First-principles data

Pr3Cu4Sn4 (Immm), (011) surface by DFT (r2SCAN) => surface energy γ 0.94 J/m^2
orthorhombic zinc chromium tin nitride (Zn7CrSn4N12) (Pmn21), (010) surface plane, treated as non-magnetic by DFT (r2SCAN) => surface energy γ 0.95 J/m^2
monoclinic potassium copper hafnium selenide (KCuHfSe3) (P21/m), (10-1) surface plane by DFT (r2SCAN) => surface energy γ 0.34 J/m^2
monoclinic vanadium oxide (V3O4) (P2/c), (10-1) surface plane by DFT (r2SCAN) => surface energy γ 1.20 J/m^2